Computed values

Task: estimate the PBE result for fcc copper.
Answer: conventional cell volume (4 atoms) 48.34 Å³ and volume per atom 12.08 Å³

Task: estimate the HSE06 result for Al2SrY (Amm2) (remark: doubtful: it relaxed to a cell whose proportions differ from the given one's by over 8%).
Answer: conventional cell volume 234.4 Å³ and number of formula units Z 2

Task: estimate the r2SCAN+U result for Ba2CrNbO6 (P6_3/mmc).
Answer: conventional cell volume (40 atoms) 539.2 Å³ and volume per atom 13.48 Å³

Q: What does r²SCAN give for N2Ta3 (P-31m)?
A: The conventional cell volume (80 atoms) is 976.0 Å³.

Task: estimate the MACE-MPA-0 (machine-learned potential) result for Ba3InN (Pm-3m).
Answer: conventional cell volume 182.4 Å³ and number of atoms in the cell 5

Task: estimate the SevenNet-0 (machine-learned potential) result for O6Pb2SnZr (P4/mmm).
Answer: conventional cell volume (Z = 1) 144.8 Å³ and volume per atom 14.48 Å³

Task: estimate the MS2 result for chalcopyrite ZnSnP2 (I-42d).
Answer: conventional cell volume (Z = 4) 363.8 Å³

Q: What does PET-OMat-S (machine-learned potential) give for AsSn3Te2 (C2/m)?
A: The conventional cell volume is 356.1 Å³ and the number of formula units Z is 2.